DFT results

## VCu₃O₆ (space group Cmc2₁, No. 36)
HSEsol results
remark: other calculations of this phase find no net moment
total magnetic moment per formula unit: 2.0 μ_B